DFT results

We ran r2SCAN on tetragonal LaMnAlGe<sub>2</sub> (I-4m2, #119) and found that its conventional cell volume (Z = 2) is 198.3 Å³. When tetragonal PtAu<sub>5</sub> (P4/mmm, #123) is calculated with EAM (force field), the conventional cell volume (Z = 1) is 100.0 Å³.